First-principles data

## RbCdSbF6 (P312)
DFT (r2SCAN) results
unit cell volume: 181.8 Å³
number of atoms in the cell: 9

## MgGe3Zn2O6 (P3m1)
rVV10 results
unit cell volume: 177.5 Å³
number of formula units Z: 1

## orthorhombic tin monoselenide (Pnma)
RPBE results
unit cell volume (8 atoms): 250.5 Å³

## Mg2PCl (R3m)
PBE+D3(BJ) results
unit cell volume (hexagonal axes): 292.7 Å³
number of atoms in the cell: 12

## KSrRu4P4 (Cmmm)
DFT (r2SCAN) results
unit cell volume (Z = 2): 379.2 Å³

## Zr3AsTe3 (P21/m)
r2SCAN+rVV10 results
unit cell volume (14 atoms): 363.0 Å³

## HfZr2Si3N8 (P1)
DFT-PBEsol results
unit cell volume (Z = 1): 162.5 Å³
volume per atom: 11.61 Å³

## Pb8Tb18I18Cl (P-3m1)
r2SCAN+rVV10 results
unit cell volume (Z = 1): 1572 Å³

## Cu3PSe2S2 (Pmn21)
DFT (r2SCAN) results
unit cell volume (Z = 2): 298.4 Å³

## TaV5CrGa (Pmm2)
MACE-MPA-0 (machine-learned potential) results
unit cell volume: 111.5 Å³
number of atoms in the cell: 8

## LiAuSb (P4/nmm)
DFT (LDA) results
unit cell volume: 126.8 Å³
number of atoms in the cell: 6
volume per atom: 21.13 Å³

## PdPt2Al (P4/mmm)
DFT (r2SCAN) results
unit cell volume: 58.61 Å³
number of formula units Z: 1
volume per atom: 14.65 Å³

## In2BiSe (R-3m)
r2SCAN+D4 results
unit cell volume (hexagonal axes): 330.6 Å³
number of atoms in the cell: 12

## MgCd2S3 (P-3m1)
DFT (LDA) results
unit cell volume: 112.9 Å³
number of atoms in the cell: 6

## ScBr2 (Fm-3m)
DFT (r2SCAN) results
unit cell volume: 312.8 Å³
number of formula units Z: 4

## Na5Ca2N (R-3m)
DFT (r2SCAN) results
unit cell volume (hexagonal axes, Z = 3): 756.0 Å³

## CdMoO3(SO4) (P21)
DFT (r2SCAN) results
unit cell volume: 347.8 Å³
number of formula units Z: 2

## InSn (P4/mmm)
hybrid DFT (HSE06) results
unit cell volume (2 atoms): 54.77 Å³

## ZnNiSnO4 (Imma)
r2SCAN+U results
unit cell volume: 318.6 Å³
number of formula units Z: 4
volume per atom: 11.38 Å³

## Ba4Ru4As3P (I4mm)
DFT (r2SCAN) results
unit cell volume: 690.6 Å³
number of formula units Z: 2
volume per atom: 28.78 Å³

## Ti6CrWFe4 (I4/mmm)
DFT (r2SCAN) results
unit cell volume: 323.1 Å³
number of atoms in the cell: 24

## AgCuO (Cmcm)
PET-OMat-S (machine-learned potential) results
unit cell volume (12 atoms): 169.7 Å³
volume per atom: 14.14 Å³

## GeH2Br2 (C2/m)
rVV10 results
unit cell volume (Z = 2): 232.6 Å³

## AuCu4 (I4/m)
DFT (LDA) results
unit cell volume: 121.2 Å³
number of formula units Z: 2

## Al3In2NAs4 (Imm2)
DFT (r2SCAN) results
unit cell volume (20 atoms): 437.5 Å³

## MgCdCo2O4 (R3m)
DFT (r2SCAN) results
remark: not the ground state
unit cell volume (hexagonal axes, 24 atoms): 306.8 Å³

## TiIr2 (Cmmm)
DFT-PBEsol results
unit cell volume: 171.6 Å³
number of atoms in the cell: 12
volume per atom: 14.30 Å³

## Ga2TeSe2 (P1)
SevenNet-l3i5+D3(BJ) (machine-learned potential) results
unit cell volume (10 atoms): 268.0 Å³

## NiBe5 (F-43m)
DFT (r2SCAN) results
unit cell volume (Z = 4): 193.2 Å³
volume per atom: 8.050 Å³

## CuGe2BP4 (I-4)
r2SCAN+rVV10 results
unit cell volume: 268.8 Å³
number of atoms in the cell: 16

## Y9C (P63/mcm)
DFT (r2SCAN) results
unit cell volume (Z = 2): 616.8 Å³

## SiO2 (silicon dioxide) (P213)
DFT (LDA) results
unit cell volume (24 atoms): 305.1 Å³
volume per atom: 12.71 Å³